Computed values

At the r2SCAN+rVV10 level, InHf₂Te₄ in P2/m, #10 shows an elastic tensor component C44 of 20.4 GPa, an elastic tensor component C55 of 21.2 GPa, an elastic tensor component C66 of 31.3 GPa, an elastic tensor component C15 of -10.4 GPa, an elastic tensor component C25 of 9.3 GPa and an elastic tensor component C35 of -1.6 GPa.